## HfMgK2Se4 (space group P2/m, monoclinic)
r2SCAN+rVV10 results
energy of formation: -1.55 eV/atom

## VFe2B2 (space group Pmmn)
r2SCAN results
density: 6.55 g/cm³
energy above competing phases: 28 meV/atom
cohesive energy: 5.76 eV/atom
states at Fermi level: 0.35 per eV per atom

## Bi2CoHf6 (space group P-62m, hexagonal)
r2SCAN results
shear modulus: 66 GPa
Young's modulus: 169 GPa

## n = 2 Ruddlesden–Popper Ti2Sr3O7
r2SCAN results
density: 5.04 g/cm³
energy above competing phases: -2 meV/atom
cohesive energy: 6.28 eV/atom

## Zn2STe (space group P3m1), -1% biaxial strain in the (0001) plane
PBE results
energy relative to the unstrained cell: 2.075 meV/atom
mean in-plane stress, positive in tension: -1.134 GPa

## SnMgN2 (space group P3m1, trigonal)
PET-OMat-S (machine-learned potential) results
remark: without LO-TO splitting
top optical phonon: 629 cm-1

## In2ScLiF6 (space group Fm-3m, cubic)
HSE06+D3 results
energy of formation: -2.90 eV/atom

## rock-salt LiCl (space group Fm-3m)
r2SCAN results
density: 2.11 g/cm³
energy above competing phases: -1030 meV/atom
cohesive energy: 3.51 eV/atom
experimental value: density = 2.068 g/cm³ (rock-salt, 298 K), cohesive energy = 3.4 eV per atom